Simulation summary

intermetallic SrCa₄Mg₂ (Cmmm)
functional: r2SCAN
shear modulus: 7.6 GPa
Young's modulus: 20.1 GPa
Poisson ratio: 0.32
density: 1.79 g/cm³
hydrostatic bulk modulus: 18.3 GPa
universal anisotropy index: 1.1